DFT results

[HSE06] MgZr3N in Pmmm: cell volume V (5 atoms) = 95.07 Å³, volume per atom = 19.01 Å³
[PET-MAD-S 1.6 (machine-learned potential)] orthorhombic Pb4Se3Te in Imm2: cell volume V = 497.2 Å³, number of atoms in the cell = 16
[r²SCAN] trigonal silver thioaluminate (AgAlS2) in P3m1: cell volume V (4 atoms) = 73.17 Å³
[GGA-PBEsol] orthorhombic PbSr3H2 in Cmcm: cell volume V (24 atoms) = 637.1 Å³, volume per atom = 26.55 Å³
[r2SCAN+rVV10] monoclinic ScNaCl4 in C2/c: cell volume V (Z = 4) = 605.8 Å³
[GGA-PBEsol] Y2ScAl6 in P6/mmm: cell volume V = 176.7 Å³, number of atoms in the cell = 9
[r2SCAN+U] orthorhombic WScO4 in Cmmm: cell volume V = 140.4 Å³, number of formula units Z = 2, volume per atom = 11.70 Å³
[r2SCAN+D4] orthorhombic HTeO3 in Pna21: cell volume V (40 atoms) = 459.2 Å³, volume per atom = 11.48 Å³
[LDA] tetragonal In5NAs4 in I4/mmm: cell volume V = 411.5 Å³, number of atoms in the cell = 20
[r²SCAN] orthorhombic ZnPd5Mg2 in Pbam: cell volume V = 238.6 Å³, number of atoms in the cell = 16, volume per atom = 14.91 Å³
[GGA-PBEsol] rhombohedral PbB2GeO6 in R-3: cell volume V (hexagonal axes, Z = 3) = 330.8 Å³
[MACE-MPA-0 (machine-learned potential)] orthorhombic VTiHf2O8 in Cmm2: cell volume V (24 atoms) = 280.1 Å³
[r²SCAN] orthorhombic Ta2ZrN4 in Cmcm: cell volume V = 313.0 Å³, number of formula units Z = 4
[r2SCAN+D3(BJ)] hexagonal gallium monoselenide (GaSe) in P63/mmc: cell volume V (4 atoms) = 96.98 Å³
[rVV10] trigonal Fe6Mn2ReScGe2 in P3m1: cell volume V = 157.4 Å³, number of atoms in the cell = 12, volume per atom = 13.12 Å³
[GGA-PBEsol] monoclinic CdPdP4 in Pc: cell volume V (12 atoms) = 214.2 Å³
[HSE06] monoclinic PdLa4PSeS in P2/m: cell volume V (8 atoms) = 218.8 Å³, volume per atom = 27.36 Å³
[r²SCAN] tetragonal Al5CoMg in P4/mmm: cell volume V = 111.4 Å³, number of formula units Z = 1
[PET-OMat-S (machine-learned potential)] CdHgSe2 in P-4m2: cell volume V = 121.5 Å³, number of formula units Z = 1
[r²SCAN] trigonal AsS2 in P-3m1: cell volume V (3 atoms) = 63.33 Å³, volume per atom = 21.11 Å³
[GFN1-xTB (tight binding)] AlB3P4 in Imm2: cell volume V = 300.7 Å³, number of atoms in the cell = 16
[LDA] trigonal Al5GaNAs5 in P3m1: cell volume V = 244.4 Å³, number of formula units Z = 1
[r2SCAN+rVV10] trigonal Gd2SiBr2 in P-3m1: cell volume V = 146.6 Å³, number of formula units Z = 1
[r2SCAN+rVV10] tetragonal AuBa8P5 in I-4: cell volume V (28 atoms) = 927.9 Å³
[HSE06] orthorhombic Ga3Al2P5 in Imm2: cell volume V = 409.1 Å³, number of formula units Z = 2
[r²SCAN] orthorhombic FeTi3C4 in Cmmm: cell volume V = 154.4 Å³, number of formula units Z = 2
[HSE06] orthorhombic CdSr2As2 in Cmc21: cell volume V = 581.6 Å³, number of formula units Z = 4, volume per atom = 29.08 Å³
[r²SCAN] monoclinic Ag2SiSe3 in Cc: cell volume V = 591.3 Å³, number of formula units Z = 4
[PBE+D3(BJ)] monoclinic AsP in P21: cell volume V = 78.62 Å³, number of atoms in the cell = 4
[PET-MAD-S 1.6 (machine-learned potential)] klockmannite cupric selenide: cell volume V (12 atoms) = 239.2 Å³, volume per atom = 19.93 Å³
[MS-PBEl] tetragonal Cs2GeCl4Br2 in I4/mmm: cell volume V (Z = 2) = 667.3 Å³, volume per atom = 37.07 Å³
[GGA-PBEsol] L21 AlFe2Ta: cell volume V = 199.8 Å³, number of formula units Z = 4